First-principles data

1. BaMg2Ir [Cmcm]: DFT (r2SCAN) modulus of elasticity in shear 22.7 GPa, E 57.4 GPa, negative ratio of transverse to axial strain 0.27, volumetric mass density 6.02 g/cm3, incompressibility K 39.8 GPa, universal elastic anisotropy index 0.43
2. Co2FeSi [P4/mmm]: DFT (r2SCAN) modulus of elasticity in shear 102 GPa, E 263 GPa, negative ratio of transverse to axial strain 0.29, volumetric mass density 7.62 g/cm3, incompressibility K 208 GPa, universal elastic anisotropy index 0.82
3. strontium lutetium oxide [Pnma]: DFT (r2SCAN) modulus of elasticity in shear 77.7 GPa, E 196 GPa, negative ratio of transverse to axial strain 0.26, volumetric mass density 8.56 g/cm3, incompressibility K 134 GPa, universal elastic anisotropy index 0.13
4. YAu2Si2 [I4/mmm]: DFT (r2SCAN) modulus of elasticity in shear 48.8 GPa, E 130 GPa, negative ratio of transverse to axial strain 0.33, volumetric mass density 9.74 g/cm3, incompressibility K 126 GPa, universal elastic anisotropy index 0.64
5. Ta4Nb3Au2 [C2/m]: DFT (r2SCAN) modulus of elasticity in shear 63.5 GPa, E 172 GPa, negative ratio of transverse to axial strain 0.35, volumetric mass density 14.5 g/cm3, incompressibility K 196 GPa, universal elastic anisotropy index 0.58
6. KNaBiS2 [P-1]: r2SCAN+rVV10 modulus of elasticity in shear 8 GPa, E 22 GPa
7. vanadium(IV) carbonate [P21/c]: r2SCAN+U modulus of elasticity in shear 30.9 GPa, E 70.0 GPa, negative ratio of transverse to axial strain 0.13, volumetric mass density 2.89 g/cm3, incompressibility K 16.2 GPa, universal elastic anisotropy index 11
8. Ho2CoGa8 [P4/mmm]: DFT (r2SCAN) modulus of elasticity in shear 53.6 GPa, E 134 GPa, negative ratio of transverse to axial strain 0.25, volumetric mass density 8.19 g/cm3, incompressibility K 88.1 GPa, universal elastic anisotropy index 0.06